| compound | symmetry | system | functional | ⟨δ⟩ relative to Ir metal [mm/s] |
|---|---|---|---|---|
| lanthanum iridium phosphide La2Ir5P2 | P4/mmm, tetragonal | recoil-free γ-ray resonance absorption by iridium-193 | r²SCAN | -0.17 |
| Sc2MgIr3 intermetallic | Cmmm, orthorhombic | recoil-free γ-ray resonance absorption by iridium-193 | r²SCAN | 0.68 |
| Cr3Ir5 intermetallic | Amm2, orthorhombic | recoil-free γ-ray resonance absorption by iridium-193 | r²SCAN | 0.83 |
| La8Ir5Pt intermetallic | I-4, tetragonal | recoil-free γ-ray resonance absorption by iridium-193 | r²SCAN | 2.92 |
| CrRh3Ir12 intermetallic | P4/mmm, tetragonal | recoil-free γ-ray resonance absorption by iridium-193 | r²SCAN | 0.35 |
| Sc3MgIr8 intermetallic | P3m1, trigonal | recoil-free γ-ray resonance absorption by iridium-193 | r²SCAN | 1.13 |